Compound, Symmetry, System, Functional, Remark, Result
La₂CrRh₃As₄, "P-4m2, tetragonal", -, r2SCAN, -, d ln M/d ln V 1.01; bulk modulus −V(∂P/∂V) 123 GPa
Na2Pd(NO3)4, P21/c, -, r2SCAN, -, energy above hull (E_hull) 0.0 meV atom⁻¹; energy of cohesion 3.82 eV atom⁻¹; mass per unit volume 2.68 g cm⁻³
Cd₂ZnSe₃, "Imm2, orthorhombic", "N_Se defect, 2b position, fractional coordinates 0, 0.5, 0.72", r²SCAN+rVV10 with HSE06 band edges, further charges may be stable, (0/−1) defect level above the top of the valence band 0.11 eV; (0/−1) defect level below the bottom of the conduction band 1.59 eV
Mn₂Co₂Pd₂GaAl, "P-4m2, tetragonal", -, r2SCAN, -, wavelength of the reflectance dip 440 nm; R_min at the reflectivity dip 40 %
Lu₂Ni₃Si₅, "Ibam, orthorhombic", -, r2SCAN, -, electric field gradient Vzz at Lu 7.87 ×10²¹ V/m²; quadrupole asymmetry parameter for lutetium 0.79; size of the Lu NMR quadrupolar coupling CQ 664 MHz; max. NQR freq. (Lu) 133 MHz
GeSnO₃, "Pm-3m, cubic", -, PBEsol, -, formation energy -1.07 eV atom⁻¹
ZrGa₂Al, "I-4m2, tetragonal", -, r2SCAN, -, volume-normalised absorption cross-section of a small spherical particle in water over 400–700 nm 7.2 μm²/μm³; volume-normalised absorption cross-section of a small spherical particle in water over 700–1350 nm 5.7 μm²/μm³
Pd₃PtZn₄, "Pmmm, orthorhombic", -, r2SCAN, -, interband part of Im ε(ω) at a photon energy of 0.5 eV 71; interband part of Im ε(ω) at a photon energy of 0.75 eV 20; interband part of Im ε(ω) at a photon energy of 1 eV 12; interband part of Im ε(ω) at a photon energy of 1.25 eV 9.9; interband part of Im ε(ω) at a photon energy of 1.5 eV 9.1; interband part of Im ε(ω) at a photon energy of 2 eV 9.5